Computed values

According to r²SCAN, AuSn4 with Co substituted for 2 of the 4 Au atoms and Pb for 2 of the 16 Sn atoms has a volumetric change from elements to compound of -3.87 %, a formation enthalpy of -0.0336 eV/atom and an energy relative to the lowest-energy decomposition products of 0.020 eV/atom.
At the r²SCAN level, Co-doped Pd8Al21 (Co on 5/16 Pd sites) shows a volumetric change from elements to compound of -2.80 %, a formation enthalpy of -0.515 eV/atom and an energy relative to the lowest-energy decomposition products of 0.0061 eV/atom.
According to r²SCAN, Co-doped CuSn (Co on 5/10 Cu sites) has a volumetric change from elements to compound of -7.49 %, a formation enthalpy of -0.0177 eV/atom and an energy relative to the lowest-energy decomposition products of 0.015 eV/atom.
At the r²SCAN level, PtGa with Co substituted for 1 of the 12 Pt atoms and Al for 4 of the 12 Ga atoms shows a volumetric change from elements to compound of -11.3 %, a formation enthalpy of -0.776 eV/atom and an energy relative to the lowest-energy decomposition products of 0.010 eV/atom.
At the r²SCAN level, Ag5Zn8 with Au on 2 of 10 Ag sites and Ga on 3 of 16 Zn sites shows a volumetric change from elements to compound of -2.25 %, a formation enthalpy of -0.0349 eV/atom and an energy relative to the lowest-energy decomposition products of 0.044 eV/atom.
At the r²SCAN level, NiZn with Pt substituted for 2 of the 10 Ni atoms and Sb for 4 of the 10 Zn atoms (remark: it fails the test of stability) shows a volumetric change from elements to compound of -13.0 %, a formation enthalpy of -0.150 eV/atom and an energy relative to the lowest-energy decomposition products of 0.18 eV/atom.
At the r²SCAN level, the AuZn3 crystal shows a volumetric change from elements to compound of -0.617 %, a formation enthalpy of -69.2 kJ/mol, an energy relative to the lowest-energy decomposition products of -23.2 kJ/mol, a Young's modulus E of 88.1 GPa, a K of 117 GPa and an isotropic shear modulus G of 32 GPa.
According to r²SCAN, AuAl2 with Bi on 1 of 14 Al sites (remark: it fails the test of stability) has a volumetric change from elements to compound of 7.87 %, a formation enthalpy of -0.392 eV/atom and an energy relative to the lowest-energy decomposition products of 0.061 eV/atom.
According to r²SCAN, the PdBi crystal has a volumetric change from elements to compound of -12.57 %, a formation enthalpy of -58.98 kJ/mol and an energy relative to the lowest-energy decomposition products of -14.74 kJ/mol.
At the r²SCAN level, Pd2In3 shows a volumetric change from elements to compound of -8.15 %, a formation enthalpy of -270.5 kJ/mol and an energy relative to the lowest-energy decomposition products of -20.5 kJ/mol.
According to r²SCAN, PtSn2 with Ag on 2 of 7 Pt sites and Al on 4 of 14 Sn sites (remark: it fails the test of stability) has a volumetric change from elements to compound of 1.32 %, a formation enthalpy of -0.4455 eV/atom and an energy relative to the lowest-energy decomposition products of 0.0785 eV/atom.
At the r²SCAN level, the Cu3Al crystal shows a volumetric change from elements to compound of -4.10 %, a formation enthalpy of -78.0 kJ/mol and an energy relative to the lowest-energy decomposition products of -6.0 kJ/mol.
At the r²SCAN level, Pb-doped Ni3Sn4 (Pb on 6/12 Sn sites) (remark: it fails the test of stability) shows a volumetric change from elements to compound of -10.8 %, a formation enthalpy of -0.0650 eV/atom and an energy relative to the lowest-energy decomposition products of 0.12 eV/atom.
At the r²SCAN level, PdAl with Au substituted for 1 of the 12 Pd atoms and Sn for 2 of the 12 Al atoms shows a volumetric change from elements to compound of -7.96 %, a formation enthalpy of -0.7994 eV/atom and an energy relative to the lowest-energy decomposition products of 0.0426 eV/atom.
At the r²SCAN level, AuSn with Fe substituted for 3 of the 10 Au atoms and Al for 3 of the 10 Sn atoms (remark: it fails the test of stability) shows a volumetric change from elements to compound of 1.41 %, a formation enthalpy of -0.1243 eV/atom and an energy relative to the lowest-energy decomposition products of 0.1001 eV/atom.
At the r²SCAN level, Pt-doped Ni2In3 (Pt on 3/8 Ni sites) shows a volumetric change from elements to compound of -10.1 %, a formation enthalpy of -0.354 eV/atom and an energy relative to the lowest-energy decomposition products of 0.041 eV/atom.
At the r²SCAN level, AuAl with Pd substituted for 6 of the 12 Au atoms and Ga for 1 of the 12 Al atoms (remark: it fails the test of stability) shows a volumetric change from elements to compound of 0.201 %, a formation enthalpy of -0.596 eV/atom and an energy relative to the lowest-energy decomposition products of 0.058 eV/atom.